DFT results

compound	symmetry	functional	remark	result
CaMgS2	R-3m, No. 166	r²SCAN+rVV10	-	density ρ 2.66 g/cm³; energy relative to competing phases 27 meV per atom; E_coh per atom 4.61 eV atom⁻¹
Y2ScRh3Ni6	C2/m, No. 12	r2SCAN meta-GGA	-	density ρ 8.510 g/cm³; nearest-neighbor distance averaged over all atoms 2.653 Å; unit-cell parameter a 9.517 Å; b lattice parameter 5.423 Å; unit cell dimension c 6.683 Å; angle between the a and c axes of the conventional cell 91.02 °
amorphous 65.6SiO2–19.4TiO2–7.5P2O5–7.5ZrO2 (mol%)	-	r²SCAN+rVV10	a learned potential made the glass	density ρ 2.64 g/cm³
Fe6AlSn	P4/mmm, No. 123	r2SCAN meta-GGA	-	density ρ 7.69 g/cm³